| formula | space group | functional | result |
|---|---|---|---|
| OsSbSe | P21/c | r2SCAN+rVV10 | unit-cell volume 240.1 Å³; number of atoms in the cell 12; volume per atom 20.01 Å³ |
| FeCuK₂F₆ | Fm3̄m | r2SCAN | unit-cell volume (Z = 4) 548.4 Å³ |